Compound & Space group & Theory & Result \\
\hline
tetragonal La$_2$MgAl$_2$ & P4/mbm, No. 127 & r²SCAN & (ρλ)_max (worst transport axis) 32.6 ×10⁻¹⁶ Ω m²; spin polarization P of the electric current -17 % \\
orthorhombic PdGe(111)/hexagonal Ru(10-10) stack, lattice match 2 & - & r2SCAN+rVV10 & work of separation (WoS) 4.04 J/m^2; shortest film–substrate distance 2.43 Å; work function of the film minus that of the substrate -0.142 eV \\
orthorhombic platinum tetrafluoride & P2$_1$2$_1$2$_1$, No. 19 & r²SCAN & m$_h$* (∥ a) 6.9 mₑ; hole eff. mass (b direction) 11 mₑ; c-axis hole effective mass 13 mₑ \\
tetragonal Sr$_3$Cu$_2$O$_4$I$_2$ & I4/mmm, No. 139 & r2SCAN+U+rVV10 & absolute value of the spin moment μ$_S$ at the Cu site (SOC included) 0.56 Bohr magnetons \\